Computed values

According to r2SCAN+rVV10, Bi2Au3NaRb2 (P2/m) has a bulk modulus B0 of 23 GPa.